Crystal; Symmetry; Method; Remark; Result
vanadium aluminum carbide MAX phase; P63/mmc, no. 194; r²SCAN; -; unit cell volume (8 atoms) 94.63 Å³
magnesium gallium selenide; I-42m, no. 121; WC; -; unit cell volume (Z = 2) 347.2 Å³
CuRh4Zr3; Pmmm, no. 47; r²SCAN; -; "unit cell volume 130.4 Å³; number of atoms in the cell 8"
PtTi2S6; P-3m1, no. 164; HSE06+D3(BJ); -; "unit cell volume 161.9 Å³; number of atoms in the cell 9"
pyrite-type Ir3Te8; R-3, no. 148; optB88-vdW; -; unit cell volume (hexagonal axes, Z = 3) 863.6 Å³
molybdenum sulfide selenide; P-3m1, no. 164; r2SCAN+rVV10; -; "unit cell volume 117.1 Å³; number of atoms in the cell 6"
Zn3Hg2MgTe6; P3m1, no. 156; HSE; -; unit cell volume (Z = 1) 382.7 Å³
C12H12O4; C2/m; PET-OMat-S+D3(BJ) (machine-learned potential); doubtful: it relaxed to a cell whose proportions differ from the given one's by over 8%; "unit cell volume 503.4 Å³; number of formula units Z 2"